Simulation summary

compound, symmetry, case, theory, result
YSc4In5, P4/mmm, -, r2SCAN meta-GGA, plasma frequency 3.68 eV; rms Fermi velocity 4.49 ×10⁵ m/s; resistivity times mean free path 18.7 ×10⁻¹⁶ Ω m²; lowest plasma frequency 3.09 eV; highest plasma frequency 3.94 eV; resistivity times mean free path along best axis 16.1 ×10⁻¹⁶ Ω m²
C5H6N6, P2/c, -, r²SCAN+rVV10, electron effective mass 7.00 m_e
Zr6Fe2N, P2_1/c, -, r2SCAN meta-GGA, mean Bader charge (Zr) 1.03 e; mean Bader charge (Fe) -2.14 e; mean Bader charge (N) -1.92 e
Cu2HfTe3, C2/m, "N_Te center, site 4i at 0.08 0 0.82", r²SCAN with HSE06 band edges, transition level above valence band (0/-1) 0.02 eV; transition level below conduction band (0/-1) 0.53 eV